Simulation summary

Q: What does HSE06 give for monoclinic NbNiPt [#15]?
A: The lowest optical phonon frequency at Γ (imaginary shown as negative) is 92.36 cm⁻¹.

Task: estimate the PBEsol result for tetragonal NbZr2Zn3 [#123] (remark: without LO-TO splitting).
Answer: ω_max(Γ) 211 cm⁻¹

Task: estimate the r²SCAN+rVV10 with HSE06 band edges result for an O monovacancy (V_O) in antiperovskite Sr3SnO (remark: further charges may be stable).
Answer: (+/0) thermodynamic transition level above the valence band edge 0.15 eV and donor ionization energy (+/0) 0.01 eV

Q: What does r²SCAN give for tetragonal Ca2AgSn2 [#127]?
A: The minimum silver–tin bond distance d_min is 2.90 angstrom and the minimum calcium–tin bond distance d_min is 3.18 angstrom.

Q: What does r²SCAN give for orthorhombic Au2RuMoO6 [#65]?
A: The formation energy from the elements is -0.96 eV per atom.

Task: estimate the r²SCAN+rVV10 result for monoclinic La4SnBiSe2 [#10].
Answer: formation energy from the elements -1.69 eV per atom

Q: What does r²SCAN give for rhombohedral Ba2Au6InSi [#166]?
A: The unscreened plasma frequency is 3.88 eV, the Fermi-surface rms average of vF is 6.59 ×10⁵ m/s, the ρ·λ is 23.0 ×10⁻¹⁶ Ω m², the smallest intraband plasma frequency is 3.22 eV, the maximum Drude plasma frequency is 4.18 eV and the ρλ product along the best axis is 20.5 ×10⁻¹⁶ Ω m².

Task: estimate the r²SCAN result for orthorhombic Y3MgAg3In2 [#38].
Answer: mean Y Bader volume 17.5 Å^3, mean Mg Bader volume 8.4 Å^3, mean Ag Bader volume 31.2 Å^3 and mean In Bader volume 27.5 Å^3

Q: What does r²SCAN with HSE06 band edges give for an In-on-Cd substitution (In_Cd) in wurtz-stannite CCdTS?
A: The (+/0) thermodynamic transition level above the valence band edge is 1.12 eV and the donor ionization energy (+/0) is 0.01 eV.

Task: estimate the r²SCAN+rVV10 result for monoclinic La4PtSeS2 [#10].
Answer: B0 77 GPa

Task: estimate the rVV10 result for triclinic BiSb3P4Se4 [#1].
Answer: formation energy from the elements 0.01 eV per atom

Q: What does r²SCAN give for rhombohedral VB3 [#166]?
A: The formation energy from the elements is -0.42 eV per atom.

Q: What does HSE06 give for a Ga–H defect pair (Ga_Si–H_i) in zinc blende Si0.5Ge0.5 [#216] (modeled as an ordered alloy)?
A: The metastable (−/2−) thermodynamic transition level above the valence band edge is 0.52 eV and the metastable (−/2−) thermodynamic transition level below the conduction band edge is 0.57 eV.

Task: estimate the r²SCAN result for a (2 0 1) slab of cubic BaPtGe [#198].
Answer: surface energy σ 0.87 J m-2

Q: What does r²SCAN give for Ag3RhF6 [C2/m]?
A: The maximum polar-mode LO frequency ωLO is 554 cm⁻¹.

Q: What does r²SCAN+rVV10 give for monoclinic RbK3Au2Sb2 [#6]?
A: The hole effective mass at 13° from [101] is 1.6 mₑ, the effective mass of holes in the b direction is 1.6 mₑ and the hole effective mass at 16° from [10−1] is 3.3 mₑ.

Q: What does r²SCAN+SOC give for holes in the valence band of orthorhombic Ca2TiO4 [#62]?
A: The thermopower at 900 K for a doping level of 1e+18 cm⁻³ is 801 uV/K, the thermopower at 900 K for a doping level of 1e+19 cm⁻³ is 603 uV/K, the thermopower at 900 K for a doping level of 1e+20 cm⁻³ is 405 uV/K and the thermopower at 900 K for a doping level of 1e+21 cm⁻³ is 211 uV/K.

Q: What does r²SCAN give for monoclinic Bi2P4O13 [#15]?
A: The single-axis rms displacement u_rms (Bi, 0 K) is 0.032 angstrom, the single-axis rms displacement u_rms (P, 0 K) is 0.041 angstrom and the single-axis rms displacement u_rms (O, 0 K) is 0.062 angstrom.

Q: What does r²SCAN give for TlAcF4 [I41/amd]?
A: The formation energy from the elements is -3.62 eV per atom.

Task: estimate the PBEsol result for tetragonal Mn5Co3PtNi [#99] (remark: doubtful).
Answer: formation energy from the elements -0.01 eV per atom

Q: What does r²SCAN give for a (2 3 0) slab of monoclinic HgGaAlSiAs4 [#7]?
A: The surface energy σ is 0.54 J m-2.

Task: estimate the rVV10 result for triclinic C17H15NO4 [#1] ((001) biaxial strain, ε = +1%).
Answer: strain energy -0.001 meV/atom and half-trace of the in-plane stress tensor (compression negative) 0.133 GPa

Task: estimate the r²SCAN+rVV10 result for orthorhombic RbSrCl3 [#62].
Answer: average on-site harmonic force constant for rubidium 27 N/m, average on-site harmonic force constant for strontium 98 N/m and average on-site harmonic force constant for chlorine 44 N/m

Task: estimate the r²SCAN+rVV10 with HSE06 band edges result for a Sb-on-Se substitution (Sb_Se) in monoclinic barium hexaselenodiphosphate(IV) (Ba2P2Se6) [#14] (Wyck. 4e, frac. coords [0.33, 0.52, 0.26]).
Answer: acceptor ionization energy (0/−) 1.40 eV and (0/−) thermodynamic transition level below the conduction band edge 1.74 eV

Task: estimate the r²SCAN+rVV10 result for cubic Cu3NbS4 (100) on a cubic Si (100) substrate.
Answer: shortest interatomic distance across the interface 2.32 angstrom

Q: What does r²SCAN give for a Sb-on-Ge substitution (Sb_Ge) (site 2 of 2) in trigonal Pd2Ge [#157] (1 out of 9)?
A: The density of states within about 0.4 eV of the Fermi energy is 0.198 states/eV per atom.

Q: What does r²SCAN+rVV10 give for monoclinic C5H10Ag2N4S2 [#13]?
A: The Ag 4d orbital occupancy per atom is 9.8, the occupied Ag 4d band center relative to the valence band maximum is -2.46 eV, the C 2p orbital occupancy per atom is 2.6, the occupied C 2p band center relative to the valence band maximum is -5.20 eV, the N 2p orbital occupancy per atom is 3.9 and the occupied N 2p band center relative to the valence band maximum is -4.96 eV.

Q: What does r²SCAN+rVV10 give for hexagonal LiPd (0001) on a monoclinic Ag2SiS3 (001) substrate?
A: The shortest interatomic distance across the interface is 2.21 angstrom and the interface dipole (ID) is 0.26 eV.

Q: What does r²SCAN give for Li2TeO4 [P4122]?
A: The Li-projected mean phonon frequency is 376 cm⁻¹, the Te-projected mean phonon frequency is 248 cm⁻¹ and the O-projected mean phonon frequency is 462 cm⁻¹.

Q: What does r²SCAN give for rhombohedral Sc8Ge3SeS4 [#166]?
A: The shear modulus of elasticity is 60.6 GPa, the Young's modulus E is 148 GPa, the lateral contraction ratio ν is 0.22, the density ρ is 4.21 g/cm3, the K is 88.9 GPa and the elastic anisotropy index Aᵁ is 0.32.

Q: What does r²SCAN give for tetragonal Sc2RuGe2 [#127]?
A: The minimum Ge–Ge interatomic distance is 2.51 angstrom, the minimum ruthenium–germanium bond distance d_min is 2.56 angstrom and the minimum scandium–germanium bond distance d_min is 2.68 angstrom.

Q: What does MACE-MPA-0 (machine-learned potential) give for rhombohedral CaCu4P2 [#166] (remark: without LO-TO splitting)?
A: The ω_max(Γ) is 270 cm⁻¹.